HfSc5N5 in C2/m, No. 12; r2SCAN; minimum distance from Hf to its nearest neighbors: 2.240 Å; distance from hafnium to the furthest atom in its first coordination sphere: 2.250 Å